* beta-GeSe₂ (P2₁/c): r2SCAN+rVV10 net moment 0.00 μB/atom